{"formula": "GaCo2Ge", "sg": "Fm-3m", "case": "under uniaxial strain of +0.75% in the [111] direction", "xc": "WC", "orbital moment m_orb of the most strongly magnetic element [μ_B]": 0.027}